Computed values

r²SCAN run on AgAlSnS4 [Imma] finished: modulus of rigidity (G) = 30.2 GPa, Young's modulus = 80.3 GPa, transverse contraction ratio = 0.33, crystallographic density Dx = 4.39 g/cm3, inverse volume compressibility = 78.4 GPa, universal anisotropy index A^U = 1.3